DFT results

- orthorhombic HfSiO4 in Cmmm, #65: PBEsol cell volume V 121.2 Å³, number of atoms in the cell 12, volume per atom 10.10 Å³
- cubic Hf2PdIr in Fm-3m, #225: r2SCAN cell volume V (16 atoms) 281.9 Å³, volume per atom 17.62 Å³